With r2SCANh, we obtain for Ta2CaO6 (Pmn21, No. 31) a cell volume V (Z = 2) of 230.9 Å³. With GGA-PBE, we obtain for TiLiO2 (R3m, No. 160) a cell volume V (hexagonal axes, 12 atoms) of 113.8 Å³. Calculations on PtNiCo8 (P3m1, No. 156) with GGA-PBEsol yield a cell volume V of 110.3 Å³ and a number of formula units Z of 1. Calculations on FeMn4Ge3 (P-31m, No. 162) with r²SCAN yield a cell volume V of 221.8 Å³ and a number of formula units Z of 2. Calculations on MoTa5 (Cmmm, No. 65) with r²SCAN yield a cell volume V (12 atoms) of 210.8 Å³. Calculations on Na2OsSe4 (P-62m) with SevenNet-l3i5 (machine-learned potential) yield a cell volume V (21 atoms) of 478.9 Å³. Calculations on CdCu2SiTe2Se2 (C2, No. 5) with r²SCAN yield a cell volume V of 401.6 Å³, a number of atoms in the cell of 16 and a volume per atom of 25.10 Å³. Calculations on Ga2InN3 (P3m1, No. 156) with GFN1-xTB (tight binding) yield a cell volume V (6 atoms) of 85.40 Å³. With SevenNet-0 (machine-learned potential), we obtain for Bi2Ca4SrO2 (Pmm2, No. 25) a cell volume V (Z = 1) of 232.8 Å³. With r²SCAN, we obtain for In (I4/mmm) a cell volume V (2 atoms) of 53.27 Å³ and a volume per atom of 26.63 Å³. With GGA-PBE, we obtain for RbClO3 (R3m, No. 160) a cell volume V (hexagonal axes) of 301.5 Å³, a number of atoms in the cell of 15 and a volume per atom of 20.10 Å³. Calculations on CuTaS2 (R3m) with r²SCAN yield a cell volume V (hexagonal axes) of 194.6 Å³, a number of formula units Z of 3 and a volume per atom of 16.22 Å³. With r2SCAN+U, we obtain for Mn2LiKSi4O12 (C2, No. 5) a cell volume V of 476.0 Å³, a number of atoms in the cell of 40 and a volume per atom of 11.90 Å³. With GGA-PBEsol, we obtain for Ca6SeTeS4 (C2, No. 5) a cell volume V of 582.3 Å³ and a number of atoms in the cell of 24. With r²SCAN, we obtain for SnCdNa2Se4 (I-4, No. 82) a cell volume V of 488.9 Å³ and a number of formula units Z of 2. Calculations on Rh3YB2 (P6/mmm, No. 191) with GGA-PBEsol yield a cell volume V (6 atoms) of 77.16 Å³. Calculations on Nb3La3Ca2O14 (P1, No. 1) with r²SCAN yield a cell volume V (22 atoms) of 307.6 Å³. Calculations on CoPt2Zn (I4/mmm) with GGA-PBE yield a cell volume V of 112.6 Å³ and a number of atoms in the cell of 8. With r²SCAN, we obtain for zinc-blende BeS (F-43m) a cell volume V of 115.4 Å³ and a number of atoms in the cell of 8. Calculations on beta-PtO2 (Pnnm) with r²SCAN yield a cell volume V of 64.32 Å³ and a number of atoms in the cell of 6. Calculations on Sn2SiGeO8 (Pmmm) with SevenNet-0 (machine-learned potential) yield a cell volume V of 129.8 Å³ and a number of formula units Z of 1. Calculations on NiPtGeSi (Pm, No. 6) with MACE-MPA-0 (machine-learned potential) yield a cell volume V (8 atoms) of 115.8 Å³. Calculations on KBr3 (Pnma, No. 62) with r2SCAN+rVV10 yield a cell volume V (Z = 4) of 504.3 Å³. With LDA, we obtain for ReGe2 (C2/m, No. 12) a cell volume V (12 atoms) of 186.5 Å³ and a volume per atom of 15.54 Å³.